Formula & Space group & Method & Result \\
\hline
KTiPSe$_5$ & C2/m & r²SCAN+rVV10 & principal component of the electric field gradient at the potassium site -1.53 ×10²¹ V/m²; η of the EFG at K 0.12; K NQCC (absolute value) 2.23 MHz; highest nuclear quadrupole resonance frequency of potassium 1.12 MHz; principal component of the electric field gradient at the titanium site -2.74 ×10²¹ V/m²; η of the EFG at Ti 0.36 \\
Ni$_6$Cu$_5$As & Immm & r2SCAN & principal component of the electric field gradient at the arsenic site -3.80 ×10²¹ V/m²; η of the EFG at As 0.00; As NQCC (absolute value) 28.6 MHz; highest nuclear quadrupole resonance frequency of arsenic 14.3 MHz \\